We ran DFT-HSE06 on Al2Ga2S5Se in C2 (+1.5% biaxial strain in the (001) plane, other dimensions held) and found that its mean distance to the nearest neighbour is 2.414 Å, its shortest distance from Se to its first shell of neighbours is 2.545 Å and its longest distance from Se to its first shell of neighbours is 2.582 Å.